Task: estimate the DFT (r2SCAN) result for the (10-12) surface of Zr4Al3C6 in P63/mmc (ending in Al over Zr (out of 3 Zr), C (out of AlC2), Al, C (out of 4 C), AlC (out of AlC2), Zr (out of 3 Zr), C, half a plane of C, Zr, Al, 2 Zr (out of 3 Zr), C (out of AlC2), Al, 3 C (out of 4 C), AlC (out of AlC2), 2 Zr (out of 3 Zr) and C).
Answer: workfunction 3.69 eV